DFT results

[rev-vdW-DF2] 4H-SnS2 (space group P63mc): volume of the conventional unit cell (6 atoms) = 138.9 Å³, volume per atom = 23.15 Å³
[DFT (LDA)] InCuSn2 (space group P4/mmm): volume of the conventional unit cell = 85.22 Å³, number of formula units Z = 1, volume per atom = 21.30 Å³
[SOGGA] Ca2Ba2As2O (space group I4/mmm): volume of the conventional unit cell = 363.1 Å³, number of formula units Z = 2
[PET-OMat-S (machine-learned potential)] Ag2B (space group P63/mmc): volume of the conventional unit cell = 86.67 Å³, number of atoms in the cell = 6, volume per atom = 14.44 Å³
[DFT-PBEsol] silicon: volume of the conventional unit cell (8 atoms) = 160.3 Å³
[DFT-HSE06] Y3Mg5 (space group I4/mmm): volume of the conventional unit cell (Z = 2) = 420.1 Å³
[PET-MAD-S 1.6 (machine-learned potential)] Zn4CdS3Se2 (space group I-4m2): volume of the conventional unit cell = 436.9 Å³, number of formula units Z = 2
[DFT-HSE06] Ru2ZrSiGe (space group I4mm): volume of the conventional unit cell = 158.5 Å³, number of atoms in the cell = 10, volume per atom = 15.85 Å³